Calculated properties

| formula | space group | functional | result |
|---|---|---|---|
| Pd2Zn3Al | C2/c | DFT (r2SCAN) | E_hull 58 meV atom⁻¹; E_coh per atom 3.20 eV/atom; total density of states (TDOS) at EF 0.23 per eV per atom; bare electronic specific heat coefficient γ 3.24 mJ/(mol K²); mass density 8.61 g cm⁻³ |
| hexagonal LaPtGa | P6_3/mmc | DFT (r2SCAN) | E_hull 27 meV atom⁻¹; E_coh per atom 5.25 eV/atom; total density of states (TDOS) at EF 0.70 per eV per atom; bare electronic specific heat coefficient γ 4.98 mJ/(mol K²); mass density 9.82 g cm⁻³; formation energy per atom including spin-orbit coupling -1.088 eV/atom |
| orthorhombic TiFe14Ge | Cmmm | DFT (r2SCAN) | E_hull 31 meV atom⁻¹; E_coh per atom 4.68 eV/atom; total density of states (TDOS) at EF 0.49 per eV per atom; bare electronic specific heat coefficient γ 18.6 mJ/(mol K²); mass density 7.79 g cm⁻³ |
| orthorhombic SrZnGa2Ge | Imm2 | DFT (r2SCAN) | E_hull 22 meV atom⁻¹; E_coh per atom 2.99 eV/atom; total density of states (TDOS) at EF 0.20 per eV per atom; bare electronic specific heat coefficient γ 2.30 mJ/(mol K²); mass density 5.87 g cm⁻³ |